Simulation summary

crystal  symmetry  functional  result
K$_3$Y$_2$NpS$_6$  C2/m, #12  r2SCAN+rVV10 shifted to the HSE06 gap  refractive index in the long-wavelength limit 2.18; optical permittivity ε$_{opt}$ 4.77; refractive index at a wavelength of 589 nm 2.42; double refraction at long wavelengths 0.196; birefringence Δn at 589 nm 0.483; direct absorption onset at α = 1 μm⁻¹ 2.17 eV
Cu$_3$VTe$_2$S$_2$  Cmm2, #35  r2SCAN shifted to the HSE06 gap  refractive index in the long-wavelength limit 3.04; optical permittivity ε$_{opt}$ 9.27; refractive index at a wavelength of 589 nm 4.49; double refraction at long wavelengths 0.281; birefringence Δn at 589 nm 0.642; direct absorption onset at α = 1 μm⁻¹ 1.79 eV
Tl$_3$ZnMn$_2$F$_9$  P$\bar{3}$m1, #164  r2SCAN+U shifted to the HSE06 gap  refractive index in the long-wavelength limit 1.78; optical permittivity ε$_{opt}$ 3.18; refractive index at a wavelength of 589 nm 1.81; double refraction at long wavelengths 0.000; birefringence Δn at 589 nm 0.000; Abbe number V$_d$ 36
CaPaF$_6$  Fm$\bar{3}$m, #225  r2SCAN shifted to the HSE06 gap  refractive index in the long-wavelength limit 1.38; optical permittivity ε$_{opt}$ 1.89; refractive index at a wavelength of 589 nm 1.38; Abbe number V$_d$ 69; direct absorption onset at α = 1 μm⁻¹ 5.46 eV; calculated absorption onset energy minus bandgap 1.92 eV
Ba$_2$TaVS$_6$  C2/m, #12  r2SCAN shifted to the HSE06 gap  refractive index in the long-wavelength limit 2.97; optical permittivity ε$_{opt}$ 8.82; refractive index at a wavelength of 589 nm 3.30; double refraction at long wavelengths 0.230; birefringence Δn at 589 nm 0.388; direct absorption onset at α = 1 μm⁻¹ 1.53 eV
Ac3Cu2GaO9  P-3m1  r2SCAN shifted to the HSE06 gap  refractive index in the long-wavelength limit 2.85; optical permittivity ε$_{opt}$ 8.11; refractive index at a wavelength of 589 nm 3.88; double refraction at long wavelengths 0.003; birefringence Δn at 589 nm 0.166; direct absorption onset at α = 1 μm⁻¹ 1.70 eV
Tl$_2$ZnCl$_2$F$_2$  C2/m, #12  r2SCAN+rVV10 shifted to the HSE06 gap  refractive index in the long-wavelength limit 1.97; optical permittivity ε$_{opt}$ 3.90; refractive index at a wavelength of 589 nm 2.03; double refraction at long wavelengths 0.038; birefringence Δn at 589 nm 0.046; Abbe number V$_d$ 25
GdHoAg$_2$O$_4$  P$\bar{3}$m1, #164  r2SCAN shifted to the HSE06 gap  refractive index in the long-wavelength limit 2.09; optical permittivity ε$_{opt}$ 4.39; refractive index at a wavelength of 589 nm 2.17; double refraction at long wavelengths 0.072; birefringence Δn at 589 nm 0.094; Abbe number V$_d$ 20